Calculated properties

wurtzite AlN in P63mc, Sc on Al's site next to interstitial H by PBE0 → (−/+) defect level above the top of the valence band 3.58 eV
BaZrN2 in P4/nmm, Zr_Ba defect by r2SCAN with HSE06 band edges (remark: further charges may be stable) → (+/2+) defect level above the top of the valence band 2.05 eV, (+/2+) defect level below the bottom of the conduction band 0.02 eV, (0/+) defect level below the bottom of the conduction band 0.00 eV
Ca3Al2P4 in C2/c, H_i defect by r2SCAN with HSE06 band edges → (−/+) defect level above the top of the valence band 1.15 eV, (−/+) defect level below the bottom of the conduction band 0.78 eV
KBaYSi2O7 in P21/c, Al on Si's site, site 4e at 0.33 0.73 0.38 by r2SCAN with HSE06 band edges → (0/+) defect level above the top of the valence band 0.25 eV, (0/+) defect level below the bottom of the conduction band 6.24 eV, (−/0) defect level above the top of the valence band 1.15 eV, (−/0) defect level below the bottom of the conduction band 5.34 eV
6H-SiC, H_i defect by HSE06 hybrid DFT → (−/+) defect level above the top of the valence band 1.80 eV, (−/+) defect level below the bottom of the conduction band 1.12 eV
AlVO4 in P-1, Mo_V defect, site 2i at 0.48 0.2 0.38 by DD-RSH-CAM (remark: further charges may be stable) → (0/+) defect level above the top of the valence band 4.46 eV, (0/+) defect level below the bottom of the conduction band 2.15 eV
ordered Sc0.125Al0.875N in Cm, Al_N defect, site 4b at 0.03 0.26 0.18 by DD-RSH-CAM (remark: further charges may be stable) → (2+/3+) defect level above the top of the valence band 3.18 eV, (2+/3+) defect level below the bottom of the conduction band 2.89 eV, (+/2+) defect level above the top of the valence band 3.58 eV, (+/2+) defect level below the bottom of the conduction band 2.49 eV, (0/+) defect level above the top of the valence band 3.93 eV, (0/+) defect level below the bottom of the conduction band 2.13 eV
BaAu2SnS4 in C222_1, Al_Sn defect by r2SCAN+rVV10 with HSE06 band edges → (−/0) defect level above the top of the valence band 0.05 eV, (−/0) defect level below the bottom of the conduction band 1.43 eV
Pb2(SO4)F2 in C2/c, Cl_O defect, site 8f at 0.09 0.36 0.29 by r2SCAN with HSE06 band edges (remark: further charges may be stable) → (−/+) defect level above the top of the valence band 2.23 eV, (−/+) defect level below the bottom of the conduction band 2.82 eV
Y6TeO12 in R-3, Sb_Te defect by HSE06 hybrid DFT (remark: further charges may be stable) → (−/0) defect level above the top of the valence band 0.68 eV, (−/0) defect level below the bottom of the conduction band 4.07 eV
BeSeO3·H2O in P2_12_12_1, Be_i defect by HSE06 hybrid DFT → (+/2+) defect level above the top of the valence band 2.57 eV, (+/2+) defect level below the bottom of the conduction band 4.01 eV, (0/+) defect level above the top of the valence band 2.89 eV, (0/+) defect level below the bottom of the conduction band 3.69 eV, (−/0) defect level above the top of the valence band 4.38 eV, (−/0) defect level below the bottom of the conduction band 2.19 eV
CdGa4As4S in R3m, V_As defect, site 3a at 0 0 0.05 by DD-RSH-CAM (remark: further charges may be stable) → (+/3+) defect level above the top of the valence band 0.25 eV, (+/3+) defect level below the bottom of the conduction band 1.18 eV, (−/+) defect level above the top of the valence band 1.10 eV, (−/+) defect level below the bottom of the conduction band 0.33 eV
Zn2OS in I-42d, V_S defect by HSE06 hybrid DFT (remark: further charges may be stable) → (0/2+) defect level above the top of the valence band 1.87 eV, (0/2+) defect level below the bottom of the conduction band 0.69 eV
hafnon (HfSiO4), P_Si-V_Hf pair by r2SCAN meta-GGA (remark: the host may rearrange around P_Si–v_Hf(+2); the host may rearrange around P_Si–v_Hf(+1); P_Si–v_Hf can rearrange into a lower defect) → (+/2+) defect level above the top of the valence band 0.01 eV
K8At5Br3 in R-3m, Br_i defect by r2SCAN+rVV10 with HSE06 band edges → (0/+) defect level above the top of the valence band 1.46 eV, (0/+) defect level below the bottom of the conduction band 2.56 eV, (−/0) defect level above the top of the valence band 1.91 eV, (−/0) defect level below the bottom of the conduction band 2.11 eV
Hf2N2S in Immm, N vacancy by HSE06 hybrid DFT → (−/0) defect level above the top of the valence band 3.02 eV, (−/0) defect level below the bottom of the conduction band 0.18 eV, (2−/−) defect level above the top of the valence band 3.15 eV, (2−/−) defect level below the bottom of the conduction band 0.05 eV
BiPS4 in Ibca, V_Bi defect, site 8e at 0 0.25 0.36 by r2SCAN+rVV10 with HSE06 band edges (remark: further charges may be stable) → (+/3+) defect level above the top of the valence band 0.50 eV, (+/3+) defect level below the bottom of the conduction band 1.79 eV, (3−/+) defect level above the top of the valence band 1.12 eV, (3−/+) defect level below the bottom of the conduction band 1.17 eV
Al2Se3 in Cc, Si_Al defect, site 4a at 0 0.08 0 by r2SCAN+rVV10 with HSE06 band edges → (−/+) defect level above the top of the valence band 1.96 eV, (−/+) defect level below the bottom of the conduction band 1.01 eV
ordered Mg0.75Zn0.25Se in P-43m, Zn_Se defect by DD-RSH-CAM (remark: further charges may be stable) → (2+/4+) defect level above the top of the valence band 0.98 eV, (2+/4+) defect level below the bottom of the conduction band 3.14 eV, (+/2+) defect level above the top of the valence band 2.63 eV, (+/2+) defect level below the bottom of the conduction band 1.49 eV, (0/+) defect level above the top of the valence band 2.86 eV, (0/+) defect level below the bottom of the conduction band 1.26 eV
CuAlTeS in Cc, V_Cu defect by HSE06 hybrid DFT → (−/0) defect level above the top of the valence band 0.07 eV, (−/0) defect level below the bottom of the conduction band 2.41 eV
bixbyite In2O3 in Ia-3, Ga_In-V_In pair by HSE06 hybrid DFT (remark: Ga_In–v_In(+2) can rearrange into a lower defect; the host may rearrange around Ga_In–v_In(+2); the host may rearrange around Ga_In–v_In(+1)) → (+/2+) defect level above the top of the valence band 0.55 eV, (+/2+) defect level below the bottom of the conduction band 2.05 eV
pseudobrookite-type MgTi2O5, H_i defect by r2SCAN with HSE06 band edges (remark: further charges may be stable) → (0/+) defect level above the top of the valence band 3.85 eV, (0/+) defect level below the bottom of the conduction band 0.63 eV
Ba2HfO4 in I4/mmm, Nb_Hf defect by r2SCAN with HSE06 band edges → (−/0) defect level above the top of the valence band 4.45 eV, (2−/−) defect level above the top of the valence band 4.82 eV, (2−/−) defect level below the bottom of the conduction band 0.03 eV
monoclinic ZrO2 in P21/c, Zr vacancy by r2SCAN with HSE06 band edges (remark: further charges may be stable) → (+/2+) defect level above the top of the valence band 0.16 eV, (+/2+) defect level below the bottom of the conduction band 5.05 eV, (0/+) defect level above the top of the valence band 0.89 eV, (0/+) defect level below the bottom of the conduction band 4.32 eV, (4−/0) defect level above the top of the valence band 1.90 eV, (4−/0) defect level below the bottom of the conduction band 3.31 eV